First-principles data

compound	space group	method	Young's modulus in HSE06 [GPa]	shear modulus in HSE06 [GPa]	bulk modulus [GPa]
WLa6O12	R-3	HSE	147	56	131.7